| Compound | Space group | Case | Functional | Result | experiment |
|---|---|---|---|---|---|
| BaCaF$_4$ | No. 166 | - | r2SCAN, with faces that a learned potential relaxed and DFT didn't | formation energy of a 5 nm nanoparticle from MLIP-relaxed slabs (no DFT relaxation) -4.099 eV atom⁻¹ | - |
| Gd$_2$BiO$_3$Cl$_3$ | No. 59 | - | DFT-PBE | ρ 5.75 g/cm3; E$_{compound}$ − E$_{competing}$ phases 1 meV atom⁻¹; E$_{coh}$ 5.09 eV atom⁻¹ | - |
| zinc aluminate spinel | No. 227 | - | DFT-PBEsol | lowest zone-center optical phonon frequency (negative if imaginary) 188.9 cm⁻¹; average κ$_L$ at 300 K 28.86 W m⁻¹ K⁻¹; average lattice thermal conductivity of the isotopically pure crystal at 300 K 29.67 W m⁻¹ K⁻¹ | thermal conductivity 27.3 W/(m K) (ceramic, 97.0% dense, xenon flash) |
| ZnTe | F-43m | +3% uniaxial strain along [111], other dimensions held | vdW-DF-C09 | directionally averaged hole effective mass (harmonic mean) 0.176 mₑ; E(ε) − E(0) 6.949 meV atom⁻¹; applied uniaxial stress (σ > 0 for tension) 2.523 GPa | unstrained ZnTe (F-43m): hole mass 0.6 m_e (300 K) |
| AlBP$_2$ | No. 115 | biaxial ε$_∥$ = -2.25%, (110) plane | DFT-PBEsol | polycrystalline shear modulus in the Voigt-Reuss-Hill approximation 75.01 GPa; isotropic Young's modulus in the Voigt–Reuss–Hill (VRH) scheme 188.2 GPa; E(ε) − E(0) 11.03 meV atom⁻¹; average in-plane normal stress (+ tensile, − compressive) -4.997 GPa; Poisson's ratio ν$_H$ in the Hill approximation 0.255 | - |
| MnMo2O7 | R-3 | - | PET-OMat, quasi-harmonic to first order (on a structure that the potential relaxed and DFT didn't) | direction-averaged linear CTE at 300 K (MLIP) 10.4 ppm/°C; Grüneisen parameter γ at 300 K (MLIP) 0.25; MLIP-predicted coefficient of thermal expansion α$_a$ at 300 K 24.8 ppm/°C; b-axis CTE at 300 K (ML potential) 24.8 ppm/°C; axial thermal expansivity (1/c)(dc/dT) at 300 K from an ML potential -18.6 ppm/°C | - |
| B2 MgAg | - | - | DFT-PBEsol | intrinsic resistivity at 300 K 3.8 μΩ·cm | resistivity 4.873 μΩ cm |
| Rb$_4$Pb$_2$Hf$_3$O$_7$ | No. 2 | - | r2SCAN+rVV10 | ρ 5.91 g/cm3; E$_{compound}$ − E$_{competing}$ phases 55 meV atom⁻¹; E$_{coh}$ 5.62 eV atom⁻¹ | - |
| Cd$_2$TeS | No. 115 | - | Stillinger-Weber (force field) | mixing energy relative to CdTe and CdS in the F$\bar{4}$3m structure 37.15 meV atom⁻¹ | - |
| InS | C2/c | - | DFT-PBE | ρ 4.32 g/cm3; E$_{compound}$ − E$_{competing}$ phases 6 meV atom⁻¹; E$_{coh}$ 3.22 eV atom⁻¹ | InS (orthorhombic, Pnnm): density 5.2 g/cm³ (298 K) |
| NaMgN | No. 57 | - | DFT (r2SCAN) | volume per atom 13.6 Å³ per atom | - |
| Mn$_2$PN$_3$ | No. 36 | - | DFT (r2SCAN) | maximum altermagnetic splitting ΔE$_{max}$ 0.24 eV; avg. altermagnetic splitting ΔE$_{avg}$ 0.041 eV | - |